Stillinger-Weber (force field) gives orthorhombic Cd3Zn2S2Te3 (Imm2) a cell volume of 552.7 Å³ and a number of atoms in the cell of 20.